PBEsol gives ZnMg₃Hg₃Se₇ (#146) an elastic stiffness coefficient c33 of 81.59 GPa, an elastic stiffness coefficient c44 of 13.69 GPa, a highest zone-center phonon frequency of the computed cell of 281.0 cm⁻¹, a Hg₃Zn₄Se₇–Hg₃Mg₄Se₇ mixing energy (R3 endmembers as reference) of 1.651 meV/atom, a Poisson's ratio (Hill) of 0.358 and an isotropic aggregate VP of 3.538 km/s.
r2SCAN predicts that ZrYGe (#139) has a heat of formation of -0.8 eV atom⁻¹.
r2SCAN+U predicts that ZrCrCa₂O₆ (#14) has a second-order elastic constant C44 of 103 GPa, a second-order elastic constant C55 of 89.6 GPa, a second-order elastic constant C66 of 108 GPa, a second-order elastic constant C15 of 4.4 GPa, a second-order elastic constant C25 of 6.1 GPa and a second-order elastic constant C35 of -6.8 GPa.
r2SCAN predicts that SnVNb (#107) has a heat of formation of -0.1 eV atom⁻¹.
SOGGA predicts that sodium tin trichloride (#6) has an ε∞ (isotropic average) of 3.189 and a zero-frequency electronic refractive index (directional average) of 1.786.
r2SCAN gives Ga₃Ir₂Ti₃ (#189) a (ρλ)_max (worst transport axis) of 51.9 ×10⁻¹⁶ Ω m².
r2SCAN gives Bi₃Ho₈O₈Te (#164) a ρ of 9.65 g cm⁻³, an energy above the convex hull of competing phases of 113 meV/atom and an electronic DOS g(EF) of 0.18 per eV per atom.
r2SCAN+rVV10 predicts that TmRhZrRuTe2 (R3m) has a ρ of 9.40 g cm⁻³ and an energy above the convex hull of competing phases of 66 meV/atom.